Computed values

Task: estimate the r2SCAN+U result for Fe₂KO₃ in No. 8.
Answer: net magnetic moment μ 0.0 μ_B/atom

Task: estimate the r2SCAN+rVV10 result for Ba₄Bi₃Po₅ in No. 164.
Answer: net magnetic moment μ 0.0 μ_B/atom

Q: What does r2SCAN+D4 give for aminoethanoic acid (C₂H₅O₂N) in No. 145?
A: The net magnetic moment μ is 0.0 μ_B/atom.

Q: What does r2SCAN+rVV10 give for BF₇Sn₂ in No. 156?
A: The net magnetic moment μ is 0.0 μ_B/atom.